1. C16H14IN5 [P21]: r2SCAN+rVV10 shifted to the HSE06 gap E_onset (direct absorption, α = 1/μm) 4.71 eV, theoretical E_onset − E_g 0.08 eV, E_onset (direct absorption, α = 10/μm) 5.03 eV, coefficient of direct absorption for 589 nm light 0.00 per μm, ideal solar cell efficiency η (thickness L = 0.5 μm, direct absorption) 0.0 %
2. Ag2F14ZnZr2 [C2/m]: r2SCAN shifted to the HSE06 gap E_onset (direct absorption, α = 1/μm) 3.04 eV, theoretical E_onset − E_g 0.08 eV, E_onset (direct absorption, α = 10/μm) 3.21 eV, coefficient of direct absorption for 589 nm light 0.00 per μm, ideal solar cell efficiency η (thickness L = 0.5 μm, direct absorption) 3.9 %
3. C6H18Cl2N2O2 [P-1]: r2SCAN+rVV10 shifted to the HSE06 gap E_onset (direct absorption, α = 1/μm) 6.91 eV, theoretical E_onset − E_g 0.06 eV, E_onset (direct absorption, α = 10/μm) 7.16 eV, coefficient of direct absorption for 589 nm light 0.00 per μm, ideal solar cell efficiency η (thickness L = 0.5 μm, direct absorption) 0.0 %
4. C2H9GaN2 [Cc]: r2SCAN+rVV10 shifted to the HSE06 gap E_onset (direct absorption, α = 1/μm) 5.69 eV, theoretical E_onset − E_g 0.40 eV, E_onset (direct absorption, α = 10/μm) 6.74 eV, coefficient of direct absorption for 589 nm light 0.00 per μm, ideal solar cell efficiency η (thickness L = 0.5 μm, direct absorption) 0.0 %